Computed values

Crystal, Symmetry, Case, Functional, Result
K3CoO3, P63/m, -, r2SCAN+U shifted to the HSE06 gap, refractive index for 589 nm light polarised normal to the c axis 1.81; real part of the refractive index for E ∥ c at 589 nm 1.59
Li2Mn5O10, P-1, -, r2SCAN+U, electron density-of-states effective mass 5.9 m0; conduction band effective density of states N_c at 300 K 3.6e+20 per cm³; energy separation to the next conduction band of the same spin 0.01 eV; m_h* 8.3 m0; hole DOS effective mass 10 m0; N_V (300 K) 8e+20 per cm³
Th2S5, Pbcn, -, r²SCAN, a-axis hole effective mass 0.31 m0; m_h* (∥ c) 0.34 m0; b-axis hole effective mass 4.7 m0
Sr2Zn3Sn, Fmmm, 119Sn Mössbauer parameters, r²SCAN, Sn IS vs. CaSnO3 or SnO2 1.91 mm/s; nuclear quadrupole splitting of Sn 0.03 mm/s
Y3Au2In4, C2/m, -, r²SCAN, Au–In nearest-neighbor distance 2.73 Å; Y–Au nearest-neighbor distance 3.10 Å; Y–In nearest-neighbor distance 3.14 Å
MgIn2VO6, P1, -, r2SCAN+U, avg. on-site spring constant k of Mg 161 N/m; avg. on-site spring constant k of In 263 N/m; avg. on-site spring constant k of V 363 N/m; avg. on-site spring constant k of O 200 N/m
Ba2RhNbO6, P63/mmc, -, r²SCAN, rms atomic displacement of barium per Cartesian direction at 298 K 0.082 Å; rms atomic displacement of rhodium per Cartesian direction at 298 K 0.053 Å; rms atomic displacement of niobium per Cartesian direction at 298 K 0.055 Å; rms atomic displacement of oxygen per Cartesian direction at 298 K 0.083 Å
MnCoGa2, P4/mmm, -, r²SCAN, Mn local moment 3.32 μ_B; Co local moment -0.70 μ_B; Ga local moment -0.04 μ_B
Sr2P2S6, P21/c, interstitial H, r2SCAN with HSE06 band edges, transition level (−/+) above E_v 2.34 eV; transition level (−/+) below E_c 1.93 eV
bilayer with SbI3 on top of WS2, -, -, HSE06 with r2SCAN's spin-orbit shift, calculated E_g(WS2) 2.04 eV; calculated E_g(SbI3) 2.42 eV
Cu2O(SeO4), C2/m, -, r2SCAN+U, largest sphere-integrated spin magnetic moment 0.70 μ_B; ΔE (lowest non-altermagnetic order minus lowest altermagnetic order) -3.8 meV per magnetic atom
PbHgTi2O6, C2/c, -, r²SCAN, mean Pb Bader volume 22.5 Å³; mean Hg Bader volume 22.7 Å³; mean Ti Bader volume 7.9 Å³; mean O Bader volume 15.6 Å³
P63/mmc Ti2AlN(0001) on Fm-3m HfO2(111), -, -, r2SCAN+rVV10, shortest interatomic distance across the interface 2.06 Å; interface dipole 1.33 eV
CePu2PN5, I4/mcm, -, r²SCAN, "plasma energy ħω_p 0.37 eV; rms Fermi velocity ⟨v_F²⟩^(1/2) 0.42 ×10⁵ m/s; ρ_0 × λ 177 ×10⁻¹⁶ Ω m²; ω_p,min 0.32 eV; highest plasma frequency ω_p in any direction 0.39 eV; ρλ product along the best axis 168 ×10⁻¹⁶ Ω m²"
cobalt(II) orthoborate (Co3(BO3)2), Pnnm, "neutral V_{Co} center, lattice site 2a (0 0 0), μ_Co at the Co-rich limit", r2SCAN+U, formation energy 3.32 eV
CaHfN2, R-3m, -, HSE, calculated E_g 1.44 eV